Simulation summary

Within derived from HSE06, and from the study of self-trapping (r2SCAN, with the carrier's self-interaction removed), with any spin-orbit correction, calcium niobium oxide (Ca2Nb2O7) (space group Fd-3m) is found to have a theoretical band gap, with any spin-orbit shift, less the depth of the self-trapped electron's level of 2.13 eV.
Within derived from HSE06, and from the study of self-trapping (r2SCAN, with the carrier's self-interaction removed), with any spin-orbit correction, double perovskite Ba2MgWO6 (space group Fm-3m) is found to have a theoretical band gap, with any spin-orbit shift, less the depth of the self-trapped electron's level of 3.06 eV.